Computed values

r²SCAN run on Sc3Ir2In3 [P-62m] finished: density = 9.09 g/cm³, energy above competing phases = 12 meV/atom, cohesive energy = 4.95 eV/atom, states at Fermi level = 0.59 per eV per atom
r²SCAN+rVV10 run on 20.7Al2O3·33.3CaO·33.3SiO2·12.7B2O3 glass (remark: a learned potential made the glass) finished: density = 2.670 g/cm³, Young's modulus = 74.4 GPa, mean coordination of the cations = 4.45, mean bond length = 1.898 Å, formation energy = -3.08 eV/atom
r²SCAN run on Ca2Ac [P-3m1] finished: density = 3.88 g/cm³, cohesive energy = 2.54 eV/atom
r²SCAN+rVV10 run on 75.8HfO2·13La2O3·11.2Lu2O3 glass (remark: a learned potential made the glass) finished: density = 8.548 g/cm³, Young's modulus = 115.324 GPa, mean coordination of the cations = 6.324, mean bond length = 2.217 Å, formation energy = -3.750 eV/atom
r²SCAN+rVV10 run on Sr3IrZn3 [C2/m] finished: density = 5.83 g/cm³, energy above competing phases = 18 meV/atom, cohesive energy = 2.90 eV/atom, states at Fermi level = 0.57 per eV per atom
r²SCAN+rVV10 run on ZnGaSnSb3 [C222] finished: density = 5.68 g/cm³, energy above competing phases = 5 meV/atom, cohesive energy = 2.88 eV/atom
r²SCAN run on C40 NbGe2 finished: density = 8.15 g/cm³, energy above competing phases = -35 meV/atom, cohesive energy = 5.05 eV/atom, states at Fermi level = 0.47 per eV per atom; vs experiment: density 8.295 g/cm³ (CrSi2 type, X-ray density)
r²SCAN run on β-Fe2O3 finished: density = 5.15 g/cm³, energy above competing phases = 61 meV/atom, cohesive energy = 5.20 eV/atom; vs experiment: Fe2O3 (hexagonal, R-3c): cohesive energy 4.9479 eV per atom (0 K); Fe2O3 (α, R-3c): density 5.24 g/cm³ (mineral)
r²SCAN+rVV10 run on Sr2ErNbO6 [C2/m], no spin finished: density = 6.37 g/cm³
r²SCAN run on Zr4TaB2 [C2/m] finished: density = 7.93 g/cm³, energy above competing phases = 55 meV/atom, cohesive energy = 6.58 eV/atom, states at Fermi level = 0.45 per eV per atom
r²SCAN run on TiNb2C2 [C2/c] finished: density = 6.64 g/cm³, energy above competing phases = 53 meV/atom, cohesive energy = 7.26 eV/atom, states at Fermi level = 0.66 per eV per atom
r²SCAN+rVV10 run on Sr4GeTe2 [Pnma], no spin finished: density = 4.41 g/cm³, cohesive energy = 3.74 eV/atom
r²SCAN+rVV10 run on Zn2TaN3 [Cmc21] finished: density = 7.85 g/cm³, energy above competing phases = -100 meV/atom, cohesive energy = 5.07 eV/atom
r²SCAN run on KBa2SrCrTiRu2O12 [R3m] finished: density = 5.75 g/cm³, energy above competing phases = 34 meV/atom, cohesive energy = 5.49 eV/atom
r²SCAN run on Ta5Fe4P4 [I4/m] finished: density = 11.9 g/cm³
r²SCAN+rVV10 run on Si0.58Mg0.42O1.035N0.364 glass (remark: a learned potential made the glass) finished: density = 2.810 g/cm³, Young's modulus = 122.937 GPa, mean coordination of the cations = 4.325, mean bond length = 1.852 Å, formation energy = -2.452 eV/atom